Calculated properties

Ca₂LaAu₆ (P6/mmm, no. 191); DFT-r2SCAN; unit cell volume 209.9 Å³; number of atoms in the cell 9; volume per atom 23.32 Å³
Y₂CdCu₃ (P4mm, no. 99); PET-OMat-S (machine-learned potential); unit cell volume 116.5 Å³; number of formula units Z 1; volume per atom 19.42 Å³
Ba₄RhPt₃Si₃Sb (R3, no. 146); DFT-r2SCAN; unit cell volume (hexagonal axes) 935.6 Å³; number of formula units Z 3
RhCuIn₂ (P4/mmm, no. 123); DFT-PBEsol; unit cell volume 65.21 Å³; number of formula units Z 1
LaScHfO5 (Cc); DFT-r2SCAN; unit cell volume 438.7 Å³; number of atoms in the cell 32; volume per atom 13.71 Å³
Y₃Si₂ (P4/mbm, no. 127); r2SCAN+rVV10; unit cell volume (Z = 2) 236.6 Å³
Sn₃Ge₃Si₂ (Fmm2, no. 42); GFN1-xTB (tight binding); unit cell volume (32 atoms) 851.0 Å³
Ti₂CoPb (F4̄3m, no. 216); EAM (force field); unit cell volume (Z = 4) 312.7 Å³
ZrMnFeP₂ (F222, no. 22); DFT-HSE06; unit cell volume (Z = 4) 252.3 Å³; volume per atom 12.61 Å³
RhPt6Zn (P4/mmm); DFT-r2SCAN; unit cell volume 119.3 Å³; number of atoms in the cell 8
Ag4Cu6F19 (I23); DFT-r2SCAN; unit cell volume (58 atoms) 761.5 Å³
PtZn₃ (P4/mmm, no. 123); PET-OMat-S (machine-learned potential); unit cell volume 59.77 Å³; number of atoms in the cell 4
Tl3AsS3 (R3m); DFT-PBEsol; unit cell volume (hexagonal axes, Z = 3) 539.0 Å³
Sc₄RuCu₂Ga (R3̄m, no. 166); PET-OMAD-S (machine-learned potential); unit cell volume (hexagonal axes, 24 atoms) 403.1 Å³; volume per atom 16.80 Å³
La₂IrCu (P2₁/m, no. 11); DFT-r2SCAN; unit cell volume 195.7 Å³; number of atoms in the cell 8; volume per atom 24.46 Å³
SrMnIrAs₂ (F222, no. 22); DFT-PBEsol; unit cell volume 384.8 Å³; number of formula units Z 4